DFT results

Crystal, Symmetry, Theory, Remark, Result
Sc2InAlGaN5, Cm, r²SCAN, -, unit cell volume 213.5 Å³; number of formula units Z 2
cubic NbCoCu4, "F-43m, No. 216", SevenNet-l3i5 (machine-learned potential), -, volume of the unit cell (Z = 4) 303.6 Å³; volume per atom 12.65 Å³
Ti3Ge, Cmcm, r²SCAN, -, unit cell volume 255.6 Å³; number of formula units Z 4; volume per atom 15.97 Å³
CsCl-type VFe, -, r²SCAN, doubtful, unit cell volume (Z = 1) 25.22 Å³
tetragonal NaMnO2, "I4_1/a, No. 88", PBE, -, cell volume (32 atoms) 353.6 Å³; volume per atom 11.05 Å³
AgSn2Bi3, Cc, PBEsol, -, conventional cell volume 876.3 Å³; number of formula units Z 4
Li2TeO4, Cmcm, PBEsol, -, unit cell volume 331.9 Å³; number of formula units Z 4
orthorhombic In2GaP3, "Imm2, No. 44", PET-OMAD-S (machine-learned potential), -, cell volume V 282.3 Å³; number of atoms in the cell 12; volume per atom 23.53 Å³